When C11H24Cl6Ga2Te2 [P-1, no. 2] is calculated with TM (remark: doubtful: it includes the strain energy of another functional's geometry), the ΔEf is -0.37 eV/atom.
When YNi4Sn12 [Im-3] is calculated with r²SCAN (remark: metallic, and in good metals electrons carry most of the heat), the Pugh's ductility index (B/G) is 2.80, the speed of sound (longitudinal) is 3.97 km s⁻¹, the transverse acoustic velocity is 1.95 km s⁻¹, the Debye sound velocity vD is 2.19 km s⁻¹, the θD is 231 K and the glass limit of κ_lat is 0.55 W/mK.
When Na2PbNpCl8 [P2/m, no. 10] is calculated with r2SCAN+U, the calculated band-gap energy is 1.31 eV.
We ran r2SCAN with HSE06 band edges on an oxygen-site vacancy (VO) in CaAs2O6 [P-31m, no. 162] (optimal growth conditions for forming the defect) (remark: further charges may be stable) and found that its defect formation energy E^f for a mid-gap Fermi level is 2.27 eV.